Task: estimate the PBEsol on HSE06 bands + spin-orbit coupling result for holes in the valence band of CuAu-ordered Ga$_{0.5}$Al$_{0.5}$As [#115].
Answer: carrier drift mobility in the a direction at 300 K 260 cm² V⁻¹ s⁻¹ and carrier drift mobility in the c direction at 300 K 250 cm² V⁻¹ s⁻¹